r2SCAN + spin-orbit coupling gives Co1 Pt1 Rh6 (space group C2/m) a magnetic anisotropy constant K of 0.46 MJ/m³ and an E_MAE of 0.31 meV per magnetic atom.